## trigonal Li3LaBi2 [P-3m1]
HSE06 results
computed Eg (direct): 1.06 eV
density: 6.59 g/cm^3
energy above the lowest-energy combination of other phases: -31 meV per atom

## V2C [Pbcn], spin-orbit: if heavy
phonons alone in r2SCAN, at 300 K results
electron-phonon resistivity ρe-ph at room temperature: 49.83 uOhm cm
electron mean free path λ at room temperature (r2SCAN, with any SOC correction): 4.4 nm

## orthorhombic Rb3LiMn2ScF11 [Fmmm]
r2SCAN+U results
largest local moment: 4.21 μ_B
saturation magnetic polarisation Js: 0.00 T
E(lowest non-FM order) − E(FM): -29 meV per magnetic atom

## tetragonal Ag2InGaSe4 [I-4]
r2SCAN results
minimum optical phonon frequency ω_min at the Γ point (imaginary modes negative): 24.17 cm⁻¹
orientation-averaged phonon thermal conductivity at room temperature: 0.885 W/mK
lattice thermal conductivity perpendicular to the c axis at room temperature: 0.924 W/mK
phonon thermal conductivity along the c-axis at room temperature: 0.808 W/mK
direction-averaged lattice contribution to the thermal conductivity at room temperature with every element isotopically pure: 0.887 W/mK

## monoclinic calcium thiosilicate [P21]
r2SCAN results
B0: 43 GPa

## Ba7Zr(BO3)6 [R-3], Co on Zr's site, in the growth that favours it most
r2SCAN with HSE06 band edges results
ΔEf(q = +1) with the Fermi energy at the VBM: 1.26 eV
ΔEf(q = 0) with the Fermi energy at the VBM: 1.20 eV
ΔEf(q = -1) with the Fermi energy at the VBM: 2.63 eV
ΔEf(q = -2) with the Fermi energy at the VBM: 5.14 eV
ΔEf(q = -3) with the Fermi energy at the VBM: 10.18 eV

## tetragonal K2TeCl4 [I4/mmm]
r2SCAN+rVV10 results
convex hull distance ΔE_hull: 50 meV per atom
atomization energy per atom: 2.95 eV atom⁻¹
density: 2.76 g/cm^3
formation energy E_f calculated with spin–orbit coupling (SOC): -1.584 eV atom⁻¹

## AgScS2 [P3m1]
Slack's formula on r2SCAN+rVV10's elastic constants results
κL (Slack, 300 K): 1.1 W/mK

## triclinic RbAg2ReBr8 [P-1]
r2SCAN+rVV10 results
average volume of rubidium atoms by Bader partitioning: 28.7 Å3
average volume of silver atoms by Bader partitioning: 20.5 Å3
average volume of rhenium atoms by Bader partitioning: 14.7 Å3
average volume of bromine atoms by Bader partitioning: 33.1 Å3

## Ta(100) on a MgTe2(100) substrate
r2SCAN+rVV10 results
remark: this method failed a lab check: work of separation
work of separation per unit area: 2.81 J m⁻²

## rhombohedral Pb4Sn3Te7 [R3m], (0001)-plane biaxial strain: -3.6%, cell clamped out of plane
HSE06 results
computed Eg (direct): 0.450 eV

## tetragonal ErNi2Si2 [I4/mmm]
r2SCAN results
Er 5d contribution to N(EF) in states per eV per Er atom: 0.65
Ni 3d contribution to N(EF) in states per eV per Ni atom: 0.73
Si 3p contribution to N(EF) in states per eV per Si atom: 0.32